Compound; Symmetry; System; Functional; Remark; Result
ZrCu8; I4/mmm; -; DFT (PBEsol); -; volume 12.6 Å³/atom
NaAgO; I4/mmm; -; r2SCAN meta-GGA; -; "mean phonon frequency (Na) 206 cm-1; mean phonon frequency (Ag) 112 cm-1; mean phonon frequency (O) 394 cm-1"
CsAsSe2; Pbca; Ni_As; r2SCAN+rVV10 with HSE06 band edges; -; "transition level above valence band (0/-1) 0.53 eV; transition level below conduction band (0/-1) 1.47 eV; transition level above valence band (-1/-2) 1.88 eV; transition level below conduction band (-1/-2) 0.12 eV"
Ca5Co2Sc2O12; C2; -; r2SCAN+U; -; "energy above hull 71 meV/atom; density 3.90 g/cm³"
SrMgGe2O6; C2/c; -; r2SCAN meta-GGA; -; "energy above hull 112 meV/atom; cohesive energy 5.17 eV/atom; density 4.04 g/cm³"
PtNi; Pmmn; [001] axis strained uniaxially by -2%; PBEsol+DMFT; -; "largest lasting moment of a d shell in the paramagnet 0.336 μB; largest instantaneous moment of a d shell 1.060 μB; mass enhancement of the quasiparticles 1.671"
RbCr3S3; P63/m; -; r2SCAN meta-GGA; -; "rms displacement along one axis at 298 K (Rb) 0.156 Å; rms displacement along one axis at 298 K (Cr) 0.101 Å; rms displacement along one axis at 298 K (S) 0.106 Å"
Ta3GeB2; P63/mmc; -; r2SCAN meta-GGA; -; "unscreened plasma energy of free electrons 4.69 eV; least unscreened plasma energy over polarisations 4.20 eV; lowest plasmon 21.02 eV; sunlight absorbed by an opaque piece 46 %; daylight through a 10 nm film 22 %; width of hyperbolic range 0.00 eV"
SnPbSi2Se6; P312; -; DFT-LDA; -; computed band gap 0.00 eV
Fe5Sb4; Imm2; -; r2SCAN meta-GGA; -; "nearest neighbours (Fe–Fe) 2.46 Å; nearest neighbours (Fe–Sb) 2.55 Å"
Tc2Os2C; P63/mmc; -; r2SCAN meta-GGA; -; net magnetic moment 0.00 μB/atom
La6RuRh2Pd; R3; -; r2SCAN meta-GGA; -; "field gradient Vzz (Ru) -5.02 ×10²¹ V/m²; field gradient's asymmetry (Ru) 0.00; quadrupole coupling size (Ru) 55.9 MHz; highest NQR line (Ru) 16.8 MHz; field gradient Vzz (Pd) -6.69 ×10²¹ V/m²; field gradient's asymmetry (Pd) 0.00"
BaSrF4; R-3m; -; r2SCAN meta-GGA; -; volume 18.0 Å³/atom
GdNpO4; P4/mmm; -; r2SCAN+U; -; magnetisation 1.36 T
stannite Cu2ZnSiTe4; I-42m; Zn_Cu; HSE06 hybrid DFT; further charges may be stable; "transition level above valence band (+1/0) 1.12 eV; transition level below conduction band (+1/0) 0.02 eV"
kyanite-type Al2GeO5; P-1; -; r2SCAN meta-GGA; -; "elastic constant (C45) -5.2 GPa; elastic constant (C46) -6.3 GPa; elastic constant (C56) 24.7 GPa"
SrMg2Ga2N4; Cm; -; r2SCAN meta-GGA; -; "largest Pockels coefficient 3.87 pm/V; largest n3r 49.1 pm/V; largest n3r over the permittivity along the field 3.32 pm/V"
Ba3Ta4O12; Im-3m; (110) slab, terminated by half a layer of Ba2Ta2O2 over 4 O; r2SCAN meta-GGA; -; "outer atoms move out from slab middle (Ta) -0.48 Å; outer atoms move out from slab middle (Ba) 0.15 Å; outer atoms move out from slab middle (O) 0.85 Å"
PuRu3B2; P6/mmm; -; r2SCAN meta-GGA; -; formation energy -0.47 eV/atom
BaYF5; C2/c; La_Y, 1 in every 4 substituted; r2SCAN meta-GGA; -; substitution energy 0.34 eV
LaMnSbO6; P312; -; r2SCAN+U; -; "rms displacement at 298 K (La, c) 0.064 Å; rms displacement at 298 K (La, perpendicular to c) 0.084 Å; rms displacement at 298 K (Mn, c) 0.071 Å; rms displacement at 298 K (Mn, perpendicular to c) 0.059 Å; rms displacement at 298 K (Sb, c) 0.068 Å; rms displacement at 298 K (Sb, perpendicular to c) 0.058 Å"
Ag3IrCl6F2; C2/m; -; r2SCAN meta-GGA; -; net magnetic moment 0.16 μB/atom
BaAg2SnSe4; I222; -; r2SCAN+rVV10; without LO-TO splitting; highest zone-center phonon frequency 238 cm-1
MgCuP; P63mc; -; DFT-LDA; -; formation energy -0.40 eV/atom
In2GeS4; C2/m; -; r2SCAN shifted to the HSE06 gap; -; "refractive index at long wavelengths 3.09; electronic permittivity 9.52; refractive index at 589 nm 3.67; birefringence at long wavelengths 0.305; birefringence at 589 nm 0.725; onset of direct absorption at 1 per μm 1.85 eV"
Ge2HfO4; P42/mbc; -; DFT (PBEsol); -; "elastic constant C33 190.3 GPa; elastic constant C44 33.14 GPa; Poisson's ratio (Hill average) 0.351"
YCuO3; Pbcm; -; r2SCAN+U; -; bulk modulus 145 GPa
SrCrVO5; C2/c; -; r2SCAN+U and HSE06; -; static dielectric constant 11.4
AgMoBrCl6; P1; -; r2SCAN+rVV10; -; "hole density of states mass 3.1 m_e; effective density of valence states at 300 K 1.3e+20 per cm³; distance to the next valence band 0.21 eV"
LaPt5; P6/mmm; -; r2SCAN meta-GGA; -; "interband ε2 (0.5 eV) 46; interband ε2 (0.75 eV) 36; interband ε2 (1 eV) 46; interband ε2 (1.25 eV) 40; interband ε2 (1.5 eV) 32; interband ε2 (2 eV) 26"
Rb2HgPaCl6; R3; -; r2SCAN+rVV10 shifted to the HSE06 gap; -; "refractive index at 589 nm (across c) 1.61; refractive index at 589 nm (along c) 1.62"
CaIrPd; Imma; -; r2SCAN meta-GGA; metallic, and in good metals electrons carry most of the heat; "electronic thermal conductivity by Wiedemann Franz at 300 K 45 W/(m K); bulk over shear modulus 2.29; longitudinal sound speed 4.65 km/s; transverse sound speed 2.44 km/s; mean sound speed 2.73 km/s; Debye temperature 309 K; minimum lattice thermal conductivity 0.77 W/(m K)"